ZrPtPb (F-43m) was studied in r²SCAN, where its maximum longitudinal piezoelectric constant e33 equals 0.21 C/m2, its maximum longitudinal piezoelectric strain coefficient equals 1.6 pC/N, its highest longitudinal piezoelectric g constant equals 8.1 mV m/N, its max. piezoelectric shear coefficient d_shear equals 2.8 pC/N, its hydrostatic piezoelectric coefficient dh equals 0.0 pC/N and its max. k_t² equals 0.1 %.